| Crystal | Symmetry | Case | Method | Remark | Result | observed |
|---|---|---|---|---|---|---|
| Al2Au4Sr | I4/mmm | - | DFT-r2SCAN | - | Fermi-level DOS including spin-orbit effects 0.31 per eV per atom | - |
| Ga3Pd4Ca2Ge | P-4m2 | - | DFT-r2SCAN | - | Ca 3d partial density of states at the Fermi level per eV per Ca atom 0.45; Pd 4d partial density of states at the Fermi level per eV per Pd atom 0.32; Ga 4s partial density of states at the Fermi level per eV per Ga atom 0.073; Ga 4p partial density of states at the Fermi level per eV per Ga atom 0.61; Ge 4s partial density of states at the Fermi level per eV per Ge atom 0.051; Ge 4p partial density of states at the Fermi level per eV per Ge atom 0.52 | - |
| GaRh6Mo | P4/mmm | - | DFT-r2SCAN | - | lattice constant a 5.404 Å; c-axis lattice parameter 3.804 Å; mass density 11.71 g/cm³; mean distance to the closest neighbouring atom 2.681 Å | - |
| Hg2Ag2BaO4 | P4/nbm | - | DFT-r2SCAN | - | centre of the most intense infrared absorption band 575 cm-1; maximum IR mode intensity 1707 km/mol; sum of IR intensities 3293 km/mol; highest polar longitudinal optical phonon frequency 615 cm-1 | - |
| GeSc2Se4 | - | sheet | r2SCAN+rVV10 | - | calculated energy band gap 0.30 eV | - |
| ZnAuBa2 | P4/mmm | - | DFT-r2SCAN | - | bare Drude plasma energy 4.61 eV; lowest volume plasmon energy Ep 8.78 eV; plasmonic figure of merit −ε′/ε″ at 633 nm 0.44; total solar absorptance of an opaque surface 41 %; daylight transmission at 10 nm thickness 46 %; spectral width of the indefinite-permittivity range 0.00 eV | - |
| V4C2PS | P-6m2 | - | DFT-r2SCAN | - | CIELAB lightness L* 77; color coordinate a* -4; colour coordinate b* 8; colour coordinate C* (CIELAB) 9 | - |
| tetragonal CoSe | P4/nmm | - | Meep, on r2SCAN | - | wire-grid extinction ratio (ER) at λ = 365 nm 15.3 dB; WGP transmission T (λ = 365 nm) 64 % | - |
| K3PrSb2O6 | P-3m1 | - | DFT-r2SCAN | - | electron effective mass in the ab plane 0.74 m₀; effective mass of electrons along the crystallographic c axis 1.2 m₀ | - |
| OsSr3LiO6 | R-3c | - | DFT-r2SCAN | without LO-TO splitting | maximum zone-center phonon frequency (no LO-TO splitting) 706 cm-1 | - |
| SnMn2S6 | C2/m | - | r2SCAN+rVV10 | - | size of the spin moment per manganese atom with spin-orbit interaction included 3.04 μ_B | - |
| Sc2BiTl3Te6 | C2/m | - | r2SCAN+rVV10 | - | average net Bader charge per Tl atom 0.48 e; average net Bader charge per Bi atom 0.85 e; average net Bader charge per Sc atom 1.70 e; average net Bader charge per Te atom -0.95 e | - |
| PdScSi | Pnma | - | DFT-r2SCAN | - | high-energy cut-off of the phonon spectrum 46 meV | - |
| Mo2O3 | Pbcn | - | DFT-r2SCAN | - | compression modulus 280 GPa | - |
| AuKO2 | Cmcm | - | DFT-r2SCAN | - | size of the O NMR quadrupolar coupling CQ 8.92 MHz; highest NQR transition frequency for O 2.62 MHz | - |
| CoPdHfSi2 | I-4m2 | - | DFT-r2SCAN | - | electrical resistivity at 300 K 22.6 μΩ·cm | - |
| 2H-NbSe2 | P63/mmc | - | r2SCAN+rVV10 | - | layer exfoliation energy 22.58 meV/Å² | - |
| PtFe2 | P6_3/mmc | - | r2SCAN + SOC | - | magnetocrystalline anisotropy constant 5.07 MJ/m³; magneto-crystalline anisotropy energy E_MCA 0.61 meV per magnetic atom; μ₀H_K 7.2 T; magnetic hardness parameter κ 1.43; theoretical maximum energy product 623 kJ/m³; spin-only saturation magnetization μ₀M_s 1.77 T | - |
| InMnF6 | P-1 | - | r2SCAN+U | - | Curie temperature (Tc) 4.4 K; T_ord (mean field) 5.8 K; paramagnetic Curie–Weiss temperature 5.8 K; magnon bandwidth 1.2 meV; magnon stiffness constant D 3.1 meV Å²; A_exch 0.05 pJ/m | - |
| CsRbAu2Te2Se4 | C2 | +0.5% uniaxial strain along [100] | rev-vdW-DF2 | - | calculated energy band gap 1.02 eV | - |
| LiPtH3 | Cmcm | - | DFT-r2SCAN | - | net Bader charge of hydrogen -0.23 e | - |
| CuAuCs4As2 | C2/m | +1.5% uniaxial strain parallel to [100] | HISS | - | calculated lowest direct bandgap 1.794 eV | - |
| ramsdellite MnO2 | Pnma | - | r2SCAN+U | - | band gap pressure coefficient 18.7 meV/GPa; calculated hydrostatic deformation potential of the gap (dE_g/dlnV) -2.37 eV; calculated logarithmic volume derivative of the minimum direct bandgap -2.37 eV; slope of ln(magnetic moment) vs. ln(volume) 0.38; bulk modulus 127 GPa | MnO2 (pyrolusite, P42/mnm): bulk modulus 260 GPa (isothermal) |
| NbSn2Se3Te3 | P3m1 | - | rev-vdW-DF2 | - | calculated energy band gap 0.00 eV | - |
| UK2O2F4 | C2/m | - | DFT-r2SCAN | - | r2SCAN band gap without spin-orbit coupling 2.96 eV | - |
| V3Ni on amorphous SiO2 | - | - | r2SCAN with HSE06 band edges | a learned potential made the glass; doubtful | p-type Schottky barrier 5.118 eV | - |
| Sn4InCa | Immm | - | SCAN+rVV10 | - | E_form -0.29 eV per atom | - |
| HfGaNaCl6 | P-31c | - | r2SCAN+rVV10 | - | n-type DOS effective mass 2.5 m₀; Nc at 300 K 9.7e+19 cm^-3; ΔE to next CB 0.21 eV; hole eff. mass 0.79 m₀; m*_DOS,h 0.76 m₀; 300 K effective density of valence-band states NV 1.7e+19 cm^-3 | - |
| CuRb2Br4 | P4/mmm | - | DFT-HSE06 | - | largest unsigned sphere-projected magnetic moment among copper sites 0.54 μ_B | - |
| UPa2NaO8 | F222 | - | DFT-r2SCAN | - | E_VBM − E_VBM(opposite spin) 1.87 eV; CBM offset between the two spin channels 0.31 eV | - |
| Sr7ZrSi6O21 | R-3 | - | DFT-r2SCAN | - | ΔE(VB1–VB2) 0.00 eV | - |
| LaOCl(001) deposited on Pb2ZrTiO6(110) [perovskite (100)] | - | - | r2SCAN+rVV10 | - | ideal work of separation 0.621 J m⁻²; shortest nearest-neighbour distance across the interface 2.72 Å; interface dipole -0.490 eV | - |